Simulation summary

caesium-I / revPBE+D3 / unit cell volume (2 atoms) 235.8 Å³
Mg2SnSiO6 (R3) / GGA-PBEsol / unit cell volume (hexagonal axes, 30 atoms) 300.1 Å³